Sm2O2S(0001)/monoclinic BiVO4(11-1) was studied in r2SCAN+rVV10 with HSE06 band edges (remark: 4f levels left out), where its VBM of Sm2O2S relative to BiVO4 equals 0.617 eV and its CBM of Sm2O2S relative to BiVO4 equals 1.41 eV.

melt-quenched amorphous Y0.83Si0.17O0.744N0.561 was studied in r2SCAN+rVV10 (remark: a learned potential made the glass), where its isochoric specific heat capacity from harmonic phonons at 100 K equals 0.189 kJ/(kg K), its isochoric specific heat capacity from harmonic phonons at 150 K equals 0.286 kJ/(kg K), its isochoric specific heat capacity from harmonic phonons at 200 K equals 0.358 kJ/(kg K), its isochoric specific heat capacity from harmonic phonons at 250 K equals 0.410 kJ/(kg K), its isochoric specific heat capacity from harmonic phonons at 300 K equals 0.448 kJ/(kg K) and its isochoric specific heat capacity from harmonic phonons at 400 K equals 0.496 kJ/(kg K).

Within DFT (r2SCAN), Co2PdPtGe2 [P4mm, No. 99] is found to have a Co 3d contribution to N(EF) in states per eV per Co atom of 0.43, a Pd 4d contribution to N(EF) in states per eV per Pd atom of 0.17, a Pt 5d contribution to N(EF) in states per eV per Pt atom of 0.15, a Ge 4s contribution to N(EF) in states per eV per Ge atom of 0.050 and a Ge 4p contribution to N(EF) in states per eV per Ge atom of 0.10.

Fe3Pt2 [I4/mmm] was studied in PBEsol+DMFT at 600 K with a fixed double counting, paramagnetic, where its Eg (DMFT, paramagnetic) equals 0.0 eV, its largest unscreened (instantaneous) local moment along one axis within DMFT equals 2.90 Bohr magnetons and its largest long-lived local moment of the paramagnet along a single axis from dynamical mean-field theory equals 2.71 Bohr magnetons.

Within DFT (r2SCAN), LaNi3Ge2 [P63/mmc] is found to have an unscreened intraband plasma energy of 4.63 eV, a smallest principal Drude plasma energy ħω_p of 3.65 eV, a lowest plasmon energy ħω_pl of 14.84 eV, a plasmonic quality factor −ε1/ε2 at 633 nm of 0.05, an opaque-surface solar absorptance α_sol of 43 % and a fraction of daylight transmitted by a 10-nm-thick film of 32 %.

MgPdP [F-43m] was studied in DFT (r2SCAN), where its magnetic moment equals 0.00 μB/atom.

Within DFT (r2SCAN), BaCaCuF7 [P21/c, No. 14] is found to have a rate of change of the band gap with pressure of -18.2 meV/GPa, a computed derivative of the band gap with respect to ln V of 1.07 eV, a computed logarithmic volume derivative of the minimum direct bandgap of 0.68 eV, a relative change in magnetic moment per unit volumetric strain, (dM/M)/(dV/V) of 0.04 and an incompressibility K of 59.0 GPa.

VCr2Si [P42/mmc, No. 131] was studied in DFT (r2SCAN), where its modulus of rigidity equals 157 GPa, its elastic modulus equals 360 GPa, its Poisson coefficient equals 0.15, its density ρ equals 6.48 g/cc and its universal elastic anisotropy (AU) equals 0.07.

Within hybrid DFT (HSE06), an Au–In defect pair (Au_{Si}–In_{Si}) in Si is found to have a complex binding energy (EF at the VBM, energy cost of separating the pair) of 1.46 eV, a complex binding energy (EF at midgap, energy cost of separating the pair) of 0.99 eV, a complex binding energy (EF at the CBM, energy cost of separating the pair) of 0.52 eV and a complex binding energy (neutral pair from neutral constituents, energy cost of separating the pair) of 1.43 eV.

PbPuTe2 [R-3m, No. 166] was studied in r2SCAN+rVV10, where its compression modulus equals 44 GPa.

Within DFT (r2SCAN), RhGaSn3 [C2/m, No. 12] is found to have a ρλ figure of merit along the worst transport axis of 20.8 ×10⁻¹⁶ Ω m².

RaSnF6 [R-3, No. 148] (at 12 GPa) was studied in hybrid DFT (HSE06), where its computed energy band gap equals 7.86 eV.

Within r2SCAN+rVV10, LaSbS [P4/nmm, No. 129] is found to have a computed energy band gap of 0.00 eV.

K2Na2TiTe4 [C222, No. 21] (+2% biaxial strain in the (100) plane, other dimensions held) was studied in MACE-MPA-0+D3(BJ) (machine-learned potential), where its energy difference ΔE with respect to the unstrained lattice equals 2.581 meV/atom and its mean in-plane normal stress in the tension-positive convention equals 0.509 GPa.

Holes in Ga2Se5 [I4/m, No. 87] was studied in HSE06+SOC, where its thermopower S with 1e+18 carriers/cm³ at 600 K equals 731 uV/K, its thermopower S with 1e+19 carriers/cm³ at 600 K equals 532 uV/K, its thermopower S with 1e+20 carriers/cm³ at 600 K equals 334 uV/K and its thermopower S with 1e+21 carriers/cm³ at 600 K equals 138 uV/K.

Within r2SCAN+DMFT at 600 K with a fixed double counting, Mn2RuP3 [Pnma, No. 62] (double counting: fixed, bands: r2scan, kelvin: 600) is found to have a smaller of the magnetic-ion shares of the valence and conduction band edge states in DMFT, taken as 0 when no gap exists or a wide band sets it of 0.00 %.